First-principles data

crystal & symmetry & functional & remark & result \\
\hline
MgZnCr2O8 & C2/m & r2SCAN & - & volume of the unit cell 287.5 Å³; number of formula units Z 2 \\
monoclinic HfPb$_2$O$_4$ & P2$_1$/c & r2SCAN & - & volume of the unit cell 255.4 Å³; number of formula units Z 2 \\
monoclinic Ta$_2$W$_6$Cr$_3$ & C2/m & HISS & - & volume of the unit cell (22 atoms) 331.2 Å³ \\
B2 rhodium aluminide & - & PET-MAD-S 1.6 (machine-learned potential) & - & volume of the unit cell (2 atoms) 26.48 Å³ \\
cubic indium nitride & F$\bar{4}$3m & PBEsol & - & volume of the unit cell 123.4 Å³; number of formula units Z 4 \\
trigonal AlPt$_4$Si & P31m & r2SCAN & - & volume of the unit cell (18 atoms) 266.8 Å³ \\
trigonal NbTiSi & P3m1 & PET-MAD-S 1.6 (machine-learned potential) & - & volume of the unit cell (Z = 1) 51.89 Å³; volume per atom 17.30 Å³ \\
TiSn2O4 & P42/mbc & r2SCAN & - & volume of the unit cell 431.5 Å³; number of formula units Z 4 \\
tetragonal Ba$_4$PBiO & I4mm & HSEsol & - & volume of the unit cell (Z = 2) 473.5 Å³ \\
LiZrPtGa & F-43m & r2SCAN & - & volume of the unit cell 250.9 Å³; number of atoms in the cell 16; volume per atom 15.68 Å³ \\
rock-salt CdTe & Fm-3m & r2SCAN & - & volume of the unit cell (Z = 4) 225.2 Å³ \\
tetragonal VLi$_6$Br$_4$Cl$_4$ & I4/mmm & LDA & - & volume of the unit cell 547.0 Å³; number of formula units Z 2 \\
orthorhombic WTaZr & Imma & EAM (force field) & - & volume of the unit cell 234.7 Å³; number of atoms in the cell 12 \\
monoclinic Zn$_2$Mg$_5$O$_7$ & C2/m & rigid-ion Morse (force field) & - & volume of the unit cell 262.9 Å³; number of formula units Z 2; volume per atom 9.390 Å³ \\
Rb2Al2As2O7 & P-3m1 & r2SCAN & - & volume of the unit cell 224.0 Å³; number of formula units Z 1; volume per atom 17.23 Å³ \\
trigonal LiRbTeBr$_6$ & P312 & r2SCAN & - & volume of the unit cell (9 atoms) 331.1 Å³; volume per atom 36.78 Å³ \\
gallium antimonide & - & MACE-MPA-0 (machine-learned potential) & - & volume of the unit cell 238.7 Å³; number of formula units Z 4 \\
rhombohedral carbon dioxide & R$\bar{3}$m & r2SCAN+D3(BJ) & doubtful: two programs disagree under rVV10 & volume of the unit cell (hexagonal axes) 122.8 Å³; number of atoms in the cell 9; volume per atom 13.65 Å³ \\
orthorhombic Pt$_2$CuRu$_3$Zr$_3$Sc$_3$ & Imm2 & PET-OMat-S (machine-learned potential) & - & volume of the unit cell 420.3 Å³; number of formula units Z 2 \\
cubic Ta$_2$Hf & Fd$\bar{3}$m & MACE-MPA-0 (machine-learned potential) & - & volume of the unit cell 479.1 Å³; number of atoms in the cell 24 \\
CaAlSi & I41md & vdW-DF-cx & - & volume of the unit cell 260.6 Å³; number of formula units Z 4 \\
tetragonal PtAuSrSi$_2$ & I$\bar{4}$m2 & HSE12s+SOC & - & volume of the unit cell 189.6 Å³; number of formula units Z 2 \\
Ga6AlInAs7Sb & Cm & r2SCAN & - & volume of the unit cell 772.7 Å³; number of atoms in the cell 32 \\
orthorhombic BiNa$_3$Se$_4$ & Cmmm & HSE06 & - & volume of the unit cell 410.2 Å³; number of atoms in the cell 16 \\
hexagonal GaFe$_3$Zr$_2$ & P6$_3$/mmc & r2SCAN & - & volume of the unit cell 182.2 Å³; number of atoms in the cell 12; volume per atom 15.18 Å³ \\
orthorhombic HfAl$_2$PbO$_6$ & Amm2 & PBEsol & - & volume of the unit cell 221.9 Å³; number of atoms in the cell 20 \\
monoclinic YIn$_2$Sc$_2$N$_5$ & C2/m & r2SCAN & - & volume of the unit cell (Z = 2) 250.7 Å³ \\
Co2MnIn & Fm-3m & r2SCAN & - & volume of the unit cell 220.3 Å³; number of formula units Z 4 \\
orthorhombic Bi$_2$Ca$_3$O$_7$ & Cmc2$_1$ & r2SCAN & - & volume of the unit cell (48 atoms) 708.5 Å³ \\
monoclinic Hf$_7$CeO$_{16}$ & P2 & r2SCAN & - & volume of the unit cell 301.4 Å³; number of atoms in the cell 24 \\
tetragonal SnCdCuAgSe$_4$ & I$\bar{4}$ & LDA & - & volume of the unit cell (16 atoms) 394.3 Å³ \\
orthorhombic Bi$_2$Pd$_6$Te & Immm & r2SCAN & - & volume of the unit cell 353.0 Å³; number of atoms in the cell 18 \\